[r2SCAN+rVV10] C10H10AgF6N4PS (space group P2_12_12): first-order pressure coefficient of the electronic gap = -31.0 meV/GPa, calculated V(dE_g/dV) = 0.64 eV, calculated logarithmic volume derivative of the minimum direct bandgap = 0.52 eV, bulk modulus (K) = 20.6 GPa
[r2SCAN+rVV10 with HSE06 band edges] orthorhombic BaSi2O5(100) covered by tetragonal CoSn2(110) (remark: this method failed a lab check: a barrier's change between two metals on one substrate): n-type SBH = 2.47 eV, p-type SBH = 4.21 eV
[r2SCAN+rVV10] tetragonal ZrO2(001)/pyrochlore Gd2Ti2O7(100) interface: work of separation per unit area = 1.98 J m⁻², shortest distance across the interface = 1.97 Å, interface dipole = 0.579 eV
[GGA-PBEsol] Be4Si3CN8 (space group C2): K_0 = 238 GPa